Computed values

K3Cr2P3S12 (P21/c, no. 14) by optB86b-vdW (remark: it relaxed far from the starting structure; in its own antiferromagnetic order) → magnetic moment per formula unit 0.00 μB
AcTaO4 (P21/c, no. 14) by r2SCAN meta-GGA → net moment m per formula unit 0.00 μ_B
Sc2CrSiN4 (P-6m2, no. 187) by DFT (PBE) (remark: another spin order may be lower) → magnetic moment per formula unit 3.26 μB
Li10AgN3 (P-6m2) by r2SCAN+rVV10 → net magnetic moment 0.00 μB per formula unit
CsScO2 (Fd-3m, no. 227) by r2SCAN meta-GGA → net moment 0.00 μB/formula unit
NdNb2O6F (Imma) by r2SCAN+rVV10 (remark: 4f moments left out) → total spin moment 0.00 μB/formula unit
Cs2SiTe4 (C2/m, no. 12) by r2SCAN+rVV10 → net magnetic moment 0.00 μB/formula unit
Mo2Ru7Co3 (Pm, no. 6) by r2SCAN meta-GGA (remark: another spin order may be lower) → net magnetic moment 3.12 μB/formula unit
Li3Ni3AgO8 (R-3m, no. 166) by DFT (PBE) (remark: another spin order may be lower) → M_tot 2.80 μB per formula unit
La4Mn3TiO12 (P-1, no. 2) by r2SCAN+U → magnetic moment 13.0 μB/formula unit
RuCo (Pmma, no. 51) by DFT (PBEsol) (remark: other calculations of this phase find no net moment) → total magnetic moment 0.57 μB per formula unit
AgScMoO5 (Cmce) by r2SCAN+rVV10 → net magnetic moment 0.00 μB per formula unit
WAsO4 (C2/m, no. 12) by r2SCAN meta-GGA → magnetic moment 0.00 μB per formula unit
NaWO2N (P212121, no. 19) by HSE06+D3 → net moment per formula unit 0.00 μB
Mg2Pd3Ti2O12 (C2/m) by r2SCAN+U → magnetic moment per formula unit 0.00 μB
Cs2Co4Se3S (Amm2) by optB86b-vdW (remark: another spin order may be lower) → total spin moment 3.36 μB/formula unit